r²SCAN run on yttrium magnesium indium sulfide YMgInS4 [Imma, no. 74] finished: mean on site force constant (Y) = 149 N/m, mean on site force constant (Mg) = 69 N/m, mean on site force constant (In) = 143 N/m, mean on site force constant (S) = 114 N/m
r²SCAN run on D03 Mg3La finished: mean on site force constant (La) = 90 N/m, mean on site force constant (Mg) = 50 N/m
r2SCAN+rVV10 run on C8H16Ba2O14 [P-1] finished: mean on site force constant (Ba) = 107 N/m, mean on site force constant (H) = 254 N/m, mean on site force constant (C) = 800 N/m, mean on site force constant (O) = 462 N/m
r2SCAN+U run on orthoferrite TmFeO3 finished: mean on site force constant (Tm) = 230 N/m, mean on site force constant (Fe) = 261 N/m, mean on site force constant (O) = 188 N/m
r²SCAN run on Ca3Al2Ge3O12 [Ia-3d] finished: mean on site force constant (Ca) = 160 N/m, mean on site force constant (Al) = 275 N/m, mean on site force constant (Ge) = 582 N/m, mean on site force constant (O) = 259 N/m
r2SCAN+rVV10 run on Nb2PdSe2S4 [C2/m] finished: mean on site force constant (Pd) = 188 N/m, mean on site force constant (Nb) = 277 N/m, mean on site force constant (Se) = 143 N/m, mean on site force constant (S) = 156 N/m
r²SCAN run on barium yttrium fluoride Ba2YF7 [P21/c, no. 14] finished: mean on site force constant (Ba) = 113 N/m, mean on site force constant (Y) = 284 N/m, mean on site force constant (F) = 79 N/m
r²SCAN run on Ca3Ga2Ge3O12 [Ia-3d] finished: mean on site force constant (Ca) = 148 N/m, mean on site force constant (Ga) = 257 N/m, mean on site force constant (Ge) = 568 N/m, mean on site force constant (O) = 244 N/m
r²SCAN run on Zr2N2Se [P63/mmc, no. 194] finished: mean on site force constant (Zr) = 275 N/m, mean on site force constant (N) = 235 N/m, mean on site force constant (Se) = 127 N/m
r²SCAN run on Li2Si3O7 [Pbcm] finished: mean on site force constant (Li) = 81 N/m, mean on site force constant (Si) = 778 N/m, mean on site force constant (O) = 377 N/m
r²SCAN run on AlTlSiO4 [Pnma, no. 62] finished: mean on site force constant (Tl) = 31 N/m, mean on site force constant (Al) = 470 N/m, mean on site force constant (Si) = 759 N/m, mean on site force constant (O) = 339 N/m
r²SCAN run on Pd5Al3 [Pbam] finished: mean on site force constant (Pd) = 134 N/m, mean on site force constant (Al) = 109 N/m